DFT results

* Fe2Co2Ni2GaAl in P-4m2: r2SCAN meta-GGA imaginary part of the interband dielectric function at 3 eV 12, imaginary part of the interband dielectric function at 5 eV 6.2
* Hf2RuAu3 in P4mm: r2SCAN meta-GGA imaginary part of the interband dielectric function at 3 eV 25, imaginary part of the interband dielectric function at 5 eV 11
* Cu<sub>2</sub>SbTe<sub>2</sub> in P6<sub>3</sub>/mmc, #194: r²SCAN+rVV10 imaginary part of the interband dielectric function at 0.5 eV 37, imaginary part of the interband dielectric function at 0.75 eV 56, imaginary part of the interband dielectric function at 1 eV 42, imaginary part of the interband dielectric function at 1.25 eV 50, imaginary part of the interband dielectric function at 1.5 eV 46, imaginary part of the interband dielectric function at 2 eV 23
* CaLa<sub>5</sub>In<sub>6</sub> in Cmmm, #65: r2SCAN meta-GGA imaginary part of the interband dielectric function at 0.5 eV 20, imaginary part of the interband dielectric function at 0.75 eV 30, imaginary part of the interband dielectric function at 1 eV 42, imaginary part of the interband dielectric function at 1.25 eV 36, imaginary part of the interband dielectric function at 1.5 eV 34, imaginary part of the interband dielectric function at 2 eV 24
* La<sub>4</sub>MgAg<sub>3</sub> in Pmmm, #47: r2SCAN meta-GGA imaginary part of the interband dielectric function at 0.5 eV 70, imaginary part of the interband dielectric function at 0.75 eV 37, imaginary part of the interband dielectric function at 1 eV 24, imaginary part of the interband dielectric function at 1.25 eV 23, imaginary part of the interband dielectric function at 1.5 eV 20, imaginary part of the interband dielectric function at 2 eV 13
* YAu<sub>3</sub>Zn<sub>2</sub> in P6<sub>3</sub>/mmc, #194: r2SCAN meta-GGA imaginary part of the interband dielectric function at 3 eV 7.1, imaginary part of the interband dielectric function at 5 eV 6.3
* CuGePSe in R3m: r2SCAN meta-GGA imaginary part of the interband dielectric function at 3 eV 10, imaginary part of the interband dielectric function at 5 eV 12
* Ir<sub>8</sub>Cu in I4/mmm, #139: r2SCAN meta-GGA imaginary part of the interband dielectric function at 3 eV 18, imaginary part of the interband dielectric function at 5 eV 7.1
* La<sub>8</sub>NiAu<sub>2</sub> in C2/m, #12: r2SCAN meta-GGA imaginary part of the interband dielectric function at 3 eV 10, imaginary part of the interband dielectric function at 5 eV 5.2
* MgHfIrPd in F-43m, #216: r2SCAN meta-GGA imaginary part of the interband dielectric function at 3 eV 9.5, imaginary part of the interband dielectric function at 5 eV 10
* Y<sub>2</sub>NiIr<sub>2</sub> in C2/c, #15: r2SCAN meta-GGA imaginary part of the interband dielectric function at 3 eV 13, imaginary part of the interband dielectric function at 5 eV 8.4
* DyPdGa<sub>2</sub> in Cmcm, #63: r2SCAN meta-GGA imaginary part of the interband dielectric function at 3 eV 11, imaginary part of the interband dielectric function at 5 eV 10
* Y<sub>4</sub>Ru<sub>2</sub>CuZn in R-3m, #166: r2SCAN meta-GGA imaginary part of the interband dielectric function at 0.5 eV 44, imaginary part of the interband dielectric function at 0.75 eV 34, imaginary part of the interband dielectric function at 1 eV 27, imaginary part of the interband dielectric function at 1.25 eV 21, imaginary part of the interband dielectric function at 1.5 eV 16, imaginary part of the interband dielectric function at 2 eV 14
* Ta<sub>2</sub>RuSi<sub>2</sub> in P4/mbm, #127: r2SCAN meta-GGA imaginary part of the interband dielectric function at 3 eV 25, imaginary part of the interband dielectric function at 5 eV 12
* ordered Zr<sub>0.5</sub>Ti<sub>0.5</sub>Ir in Cmcm, #63: r2SCAN meta-GGA imaginary part of the interband dielectric function at 3 eV 23, imaginary part of the interband dielectric function at 5 eV 15
* YMgAl2 in P4/mmm: r2SCAN meta-GGA imaginary part of the interband dielectric function at 0.5 eV 26, imaginary part of the interband dielectric function at 0.75 eV 22, imaginary part of the interband dielectric function at 1 eV 20, imaginary part of the interband dielectric function at 1.25 eV 17, imaginary part of the interband dielectric function at 1.5 eV 19, imaginary part of the interband dielectric function at 2 eV 28
* D019 YMg<sub>3</sub>: r2SCAN meta-GGA imaginary part of the interband dielectric function at 3 eV 9.4, imaginary part of the interband dielectric function at 5 eV 4.4
* La<sub>2</sub>MgPd<sub>4</sub>Sn<sub>3</sub> in P-4m2, #115: r2SCAN meta-GGA imaginary part of the interband dielectric function at 3 eV 9.0, imaginary part of the interband dielectric function at 5 eV 6.6
* ScNi<sub>2</sub>Ag in P4/mmm, #123: r2SCAN meta-GGA imaginary part of the interband dielectric function at 3 eV 19, imaginary part of the interband dielectric function at 5 eV 4.7
* VFe<sub>4</sub>Au in F-43m, #216: r2SCAN meta-GGA imaginary part of the interband dielectric function at 3 eV 17, imaginary part of the interband dielectric function at 5 eV 7.0
* HfRuGa<sub>5</sub> in P4/mmm, #123: r2SCAN meta-GGA imaginary part of the interband dielectric function at 0.5 eV 60, imaginary part of the interband dielectric function at 0.75 eV 34, imaginary part of the interband dielectric function at 1 eV 21, imaginary part of the interband dielectric function at 1.25 eV 18, imaginary part of the interband dielectric function at 1.5 eV 15, imaginary part of the interband dielectric function at 2 eV 18
* EuYbSi<sub>4</sub>N<sub>7</sub> in P6<sub>3</sub>mc, #186: r2SCAN meta-GGA imaginary part of the interband dielectric function at 3 eV 0.70, imaginary part of the interband dielectric function at 5 eV 2.6
* TmAgSn in P6<sub>3</sub>mc, #186: r2SCAN meta-GGA imaginary part of the interband dielectric function at 0.5 eV 4.8, imaginary part of the interband dielectric function at 0.75 eV 3.6, imaginary part of the interband dielectric function at 1 eV 20, imaginary part of the interband dielectric function at 1.25 eV 15, imaginary part of the interband dielectric function at 1.5 eV 13, imaginary part of the interband dielectric function at 2 eV 34
* Li<sub>2</sub>Mg<sub>3</sub>Pt<sub>2</sub>Ga in P-4m2, #115: r2SCAN meta-GGA imaginary part of the interband dielectric function at 3 eV 4.2, imaginary part of the interband dielectric function at 5 eV 5.4
* Ca<sub>2</sub>FeZnN in P4/mmm, #123: r2SCAN meta-GGA imaginary part of the interband dielectric function at 3 eV 5.8, imaginary part of the interband dielectric function at 5 eV 4.3
* W5RuIr4 in P4/mmm: r2SCAN meta-GGA imaginary part of the interband dielectric function at 0.5 eV 45, imaginary part of the interband dielectric function at 0.75 eV 21, imaginary part of the interband dielectric function at 1 eV 21, imaginary part of the interband dielectric function at 1.25 eV 27, imaginary part of the interband dielectric function at 1.5 eV 30, imaginary part of the interband dielectric function at 2 eV 27
* Ni<sub>3</sub>Cu in Cmmm, #65: r2SCAN meta-GGA imaginary part of the interband dielectric function at 3 eV 10, imaginary part of the interband dielectric function at 5 eV 4.5
* SrAu3Al3 in Pmmn: r2SCAN meta-GGA imaginary part of the interband dielectric function at 0.5 eV 75, imaginary part of the interband dielectric function at 0.75 eV 68, imaginary part of the interband dielectric function at 1 eV 55, imaginary part of the interband dielectric function at 1.25 eV 36, imaginary part of the interband dielectric function at 1.5 eV 23, imaginary part of the interband dielectric function at 2 eV 11
* Zr<sub>4</sub>IrAl in I422, #97: r2SCAN meta-GGA imaginary part of the interband dielectric function at 0.5 eV 127, imaginary part of the interband dielectric function at 0.75 eV 94, imaginary part of the interband dielectric function at 1 eV 60, imaginary part of the interband dielectric function at 1.25 eV 40, imaginary part of the interband dielectric function at 1.5 eV 25, imaginary part of the interband dielectric function at 2 eV 18
* Sr<sub>2</sub>ZnSbO<sub>6</sub> in I4/m, #87: r2SCAN meta-GGA imaginary part of the interband dielectric function at 0.5 eV 7.5, imaginary part of the interband dielectric function at 0.75 eV 6.6, imaginary part of the interband dielectric function at 1 eV 3.4, imaginary part of the interband dielectric function at 1.25 eV 2.2, imaginary part of the interband dielectric function at 1.5 eV 1.6, imaginary part of the interband dielectric function at 2 eV 0.50
* Ti2NbRh2Al5 in P4/mbm: r2SCAN meta-GGA imaginary part of the interband dielectric function at 0.5 eV 54, imaginary part of the interband dielectric function at 0.75 eV 54, imaginary part of the interband dielectric function at 1 eV 37, imaginary part of the interband dielectric function at 1.25 eV 36, imaginary part of the interband dielectric function at 1.5 eV 29, imaginary part of the interband dielectric function at 2 eV 25
* LuPt2Si2 in I4/mmm: r2SCAN meta-GGA imaginary part of the interband dielectric function at 0.5 eV 36, imaginary part of the interband dielectric function at 0.75 eV 39, imaginary part of the interband dielectric function at 1 eV 28, imaginary part of the interband dielectric function at 1.25 eV 23, imaginary part of the interband dielectric function at 1.5 eV 19, imaginary part of the interband dielectric function at 2 eV 13